At the r2SCAN level, FePt2Cu (P4/mmm) shows an E_form of -0.29 eV/atom.
According to LDA, WSnS2Se2 (R3m) (at 1.5 GPa) has a N(E) within ~0.2 eV of EF of 0.219 states/eV per atom.
At the r2SCAN level, Sr2YPt4Zn3 (P-4m2) shows a D(EF) of 0.48 per eV per atom.
At the r2SCAN level, BaVO3Cl (Pnma) shows an average on-site force constant of Ba of 78 N/m, an average on-site force constant of V of 638 N/m, an average on-site force constant of O of 241 N/m and an average on-site force constant of Cl of 58 N/m.
At the r2SCAN level, Ta2CrB2 (P4/mbm) shows a phonon energy at which the cumulative resistivity at 77 K reaches 50% of its total of 19 meV.
According to r2SCAN, Y3Ga (Immm) has a net magnetization of 0.00 μB/atom.
At the r²SCAN+rVV10 shifted to the HSE06 gap level, UI3Cl (C2/m) shows a calculated optical absorption onset relative to Eg of 0.23 eV, a lowest photon energy with direct absorption coefficient α_dir ≥ 10 μm⁻¹ of 3.08 eV, an absorption coefficient at 589 nm from direct transitions of 0.11 per μm and an ideal solar cell efficiency for a 0.5 μm thick absorber with direct absorption only of 16.7 %.
At the HSE06 + spin-orbit coupling level, electrons in SrPo (Fm-3m) shows a maximum PF/τ at room temperature of 9.8 ×10¹⁰ W/(m K² s), a maximum PF/τ at 600 K of 28 ×10¹⁰ W/(m K² s) and a maximum PF/τ at 900 K of 51 ×10¹⁰ W/(m K² s).
According to r²SCAN+rVV10 shifted to the HSE06 gap, C14H10F2N2 (P21/c) has a lowest photon energy with direct absorption coefficient α_dir ≥ 1 μm⁻¹ of 3.07 eV, a calculated optical absorption onset relative to Eg of 0.00 eV, a lowest photon energy with direct absorption coefficient α_dir ≥ 10 μm⁻¹ of 3.12 eV, an absorption coefficient at 589 nm from direct transitions of 0.00 per μm and an ideal solar cell efficiency for a 0.5 μm thick absorber with direct absorption only of 3.8 %.
At the r2SCAN level, Ba5InGa5 (P-6m2) shows a mean Bader charge on barium atoms of 1.07 e, a mean Bader charge on indium atoms of -2.17 e and a mean Bader charge on gallium atoms of -0.64 e.
At the r²SCAN+rVV10 level, Mg3BiN (P63/mmc) shows an E_form of -0.54 eV/atom.
According to HSE06, benitoite (BaTiSi3O9) has a calculated minimum direct band gap of 5.06 eV and a bandgap calculated with spin–orbit coupling (SOC) of 5.04 eV.
According to r²SCAN+U, Ac2AlVO6 (C2/m) has an E_hull of 2 meV per atom, a ρ_calc of 8.65 g cm⁻³ and a heat of formation with spin-orbit effects included of -3.467 eV/atom.
At the HSE06 level, Tl2H2I3Br (Fmm2) (remark: without LO-TO splitting) shows a highest Γ-point phonon frequency of 1554 cm^-1.
At the r2SCAN level, Pd3Au2Sn8 (Cmmm) shows a D(EF) of 0.45 per eV per atom.
At the r2SCAN level, LaCuSi (P-6m2) shows a PDOS(EF) of lanthanum 5d orbitals per eV per atom of La of 0.89, a PDOS(EF) of lanthanum 4f orbitals per eV per atom of La of 0.056, a PDOS(EF) of copper 3d orbitals per eV per atom of Cu of 0.067 and a PDOS(EF) of silicon 3p orbitals per eV per atom of Si of 0.24.
According to r²SCAN+rVV10, BaMgGeS4 (Fdd2) has an effective mass of electrons of 1.20 mₑ.
At the HSE06 level, the Al-Ca pair (AlHf–CaHf) in baddeleyite-type HfO2 shows an association energy for Al_Hf′ + Ca_Hf′′ ⇌ (Al_Hf-Ca_Hf)′′′ (> 0 is attractive) of -0.02 eV.
At the r2SCAN level, Sr3Al2PuO9 (P-3m1) shows a net magnetization of 0.00 μB/atom.
According to r2SCAN, SiN2 (Pa-3) (ε_biax = -1.2% in the (001) plane) has a lowest ω_opt(Γ) (< 0 if imaginary) of 418.7 cm^-1, an average high-frequency dielectric constant of 5.153 and a n∞ (orientational average) of 2.270.
At the Stillinger-Weber (force field) level, Zn6SSe2Te3 (Pmm2) shows an incompressibility of 79 GPa.
According to r2SCAN, LaPt6B2 (P6/mmm) has a Re(ε) at 633 nm of 7.0 and an imaginary part of the dielectric function at 633 nm of 16.
According to HSE06, Sn6NbOF15 (Cc) has a calculated minimum direct band gap of 3.95 eV, a bandgap calculated with spin–orbit coupling (SOC) of 3.95 eV and a calculated lowest direct bandgap including spin-orbit interaction of 3.95 eV.
At the r2SCAN level, CoAlGe (P21/m) shows a mean atomic volume of 14.4 Å^3/atom.